DFT results

Task: estimate the r2SCAN result for trigonal lanthanum scandium borate.
Answer: m* of holes parallel to the (001) plane 1.9 mₑ and hole effective mass along c 2.6 mₑ

Task: estimate the r2SCAN+rVV10 result for Rb2AgAlSb2 (Ibam, orthorhombic).
Answer: hole effective mass along c 0.27 mₑ, effective hole mass parallel to a 0.40 mₑ and m*h,b 12 mₑ

Task: estimate the r2SCAN+rVV10 result for C30H22Br8Cd2N4O12 (P-1, triclinic).
Answer: hole effective mass at 15° from [1−1−1] 2.6 mₑ, hole effective mass at 24° from [11−1] 5.5 mₑ and mh* (20° from a*) 9.8 mₑ

Task: estimate the r2SCAN+rVV10 result for RuSe2 (P21/m).
Answer: effective hole mass along a direction tilted 14° from the c axis 0.32 mₑ, mh* (14° from a*) 1.4 mₑ and m*h,b 1.8 mₑ

Task: estimate the r2SCAN+rVV10 result for MgCdCl4 (C2/m, monoclinic).
Answer: m*h,b 1.9 mₑ, mh* (14° from c*) 2.3 mₑ and hole mass 14° off the a-axis 4.7 mₑ

Task: estimate the r2SCAN result for Rb2SmTmO4 (P2/m, monoclinic).
Answer: hole mass 14° off the a-axis 1.7 mₑ, m*h,b 2.4 mₑ and mh* (14° from c*) 3.9 mₑ

Task: estimate the r2SCAN result for bismuth sesquioxide (Bi2O3) (Fdd2, orthorhombic).
Answer: effective hole mass parallel to a 0.66 mₑ, m*h,b 0.92 mₑ and hole effective mass along c 3.9 mₑ

Q: What does r2SCAN+rVV10 give for CsLa2AgS4 (Cmcm, orthorhombic)?
A: The effective hole mass parallel to a is 1.0 mₑ, the hole effective mass along c is 3.1 mₑ and the m*h,b is 5.4 mₑ.

Task: estimate the r2SCAN result for CdNiIO6 (P-31c, trigonal).
Answer: m* of holes parallel to the (001) plane 4.8 mₑ and hole effective mass along c 6.2 mₑ

Task: estimate the r2SCAN+rVV10 result for HgGeSe (Pmn2_1, orthorhombic).
Answer: m*h,b 0.36 mₑ, hole effective mass along c 0.52 mₑ and effective hole mass parallel to a 1.0 mₑ

Task: estimate the r2SCAN result for KSr2TaO5 (Immm, orthorhombic).
Answer: m*h,b 1.4 mₑ, hole effective mass along c 12 mₑ and effective hole mass parallel to a 17 mₑ

Q: What does r2SCAN+U give for BaLaMnNbO6 (P1, triclinic)?
A: The hole effective mass at 6° from [110] is 3.0 mₑ, the hole effective mass at 7° from [1−10] is 5.5 mₑ and the mh* (3° from c*) is 38 mₑ.